According to r2SCAN+rVV10, rhombohedral Sb2TeSe2(0001) covered by trigonal TiSe2(0001) has a shortest interatomic distance across the interface of 3.58 Å. According to r2SCAN+rVV10, HfO2(010) [Pbca] covered by hexagonal TaB2(0001) has a shortest interatomic distance across the interface of 2.02 Å. According to r2SCAN+rVV10, cubic InP(110) covered by SiO2(100) [I-42d] has a shortest interatomic distance across the interface of 1.68 Å. At the r2SCAN+rVV10 level, tetragonal CuGaS2(110) covered by cubic VRh3(110) shows a shortest interatomic distance across the interface of 2.34 Å and an interface dipole potential step ΔV of -0.80 eV. At the r2SCAN+rVV10 level, Cmcm CrB(010) on P63/m AcBr3(10-11) shows a shortest interatomic distance across the interface of 2.48 Å and an interface dipole potential step ΔV of -0.17 eV. At the r2SCAN+rVV10 level, tetragonal PdS(001) covered by cubic Pt(100) shows a shortest interatomic distance across the interface of 2.24 Å and an interface dipole potential step ΔV of 0.478 eV. At the r2SCAN+rVV10 level, Pm-3n Nb3Pt(110) on F-43m ZnS(110) shows a shortest interatomic distance across the interface of 2.40 Å and an interface dipole potential step ΔV of -0.766 eV. At the r2SCAN+rVV10 level, cubic MgO(100) covered by trigonal Ta2C(01-11) shows a shortest interatomic distance across the interface of 2.16 Å and an interface dipole potential step ΔV of 1.89 eV.